DFT results

At the r2SCAN+rVV10 level, defect chalcopyrite mercury indium selenide shows a density of 6.20 g/cm³, an energy above competing phases of -22 meV/atom and a cohesive energy of 2.98 eV/atom. Experiment gives it a density of 6.3 g/cm³ (defect chalcopyrite). At the DFT-PBEsol level, BeBaSi₂Te₆ (P1, no. 1) shows a net moment of 0.00 μB/atom. According to DFT-r2SCAN, Ca6Ni23 (Fm-3m) has a largest atomic moment of 0.77 μB, a magnetisation of 0.31 T, a size of the spin polarisation at Fermi level of 72 % and a lead of parallel spins over the best other order of 12 meV per magnetic atom. At the DFT-r2SCAN level, HgPb₂Te₃ (P3̄m1, no. 164) shows an energy of formation of -0.32 eV/atom. According to DFT-r2SCAN, KB5C (P4mm) has a volume of 10.0 Å³/atom. At the DFT-HSE06 level, BaGaSiH (P-3m1) shows a calculated band gap of 0.37 eV. At the r2SCAN+rVV10 level, ZnLaSb₂ (P4/nmm, no. 129) shows a density of 7.12 g/cm³, an energy above competing phases of 66 meV/atom, a cohesive energy of 3.64 eV/atom and a states at Fermi level of 0.36 per eV per atom. At the DFT-PBE level, NiIrLaAs₂ (P3₂21, no. 154) shows a calculated gap between filled and empty bands at the mesh's k-points, which can be wider than the band gap (0 if under 0.1 eV) of 0.00 eV.